Computed values

Sn3Pb4SeTe6 in C2/m by r²SCAN => Pb-site bond length averaged over the 6 nearest neighbours 3.231 Å